YOBr (space group P4/nmm, No. 129)
functional: r2SCAN+D4
conduction-band effective mass: 0.70 m0